Computed values

[r2SCAN meta-GGA] Ca2Ga2Rh5Si (space group P4/mbm): Ga NQCC (absolute value) = 6.52 MHz, highest Ga NQR frequency = 3.49 MHz, principal component of the electric field gradient at the silicon site = 2.59 ×10²¹ V/m², (Vxx − Vyy)/Vzz at the Si site = 0.00